DFT results

Ca₂BiTaO₆ (I4/m, tetragonal); SevenNet-0 (machine-learned potential); unit cell volume 288.9 Å³; number of atoms in the cell 20
FeRhAl₂ (I4/mmm, tetragonal); DFT-r2SCAN; unit cell volume 103.7 Å³; number of formula units Z 2
Tl₂VSCl₅ (I4mm, tetragonal); rMS-RPBEl; conventional cell volume 537.8 Å³; number of atoms in the cell 18; volume per atom 29.88 Å³
iron (I4/mmm, tetragonal); PET-OMat-S (machine-learned potential) (remark: doubtful); unit cell volume (2 atoms) 20.67 Å³
Rb₂Mn₂US₆ (C2/m, monoclinic); r²SCAN+rVV10; cell volume V 562.3 Å³; number of atoms in the cell 22
C₂N₄O₄S₃ (C2/c, monoclinic); r²SCAN+D3(BJ); volume of the conventional unit cell (52 atoms) 775.8 Å³
AlClBr₂ (P1, triclinic); rVV10 (remark: doubtful: it relaxed to a cell whose proportions differ from the given one's by over 8%); conventional cell volume 207.9 Å³; number of formula units Z 2
InGa₃Al₃N₇ (R3m, rhombohedral); DFT-r2SCAN; cell volume V (hexagonal axes) 484.3 Å³; number of formula units Z 3; volume per atom 11.53 Å³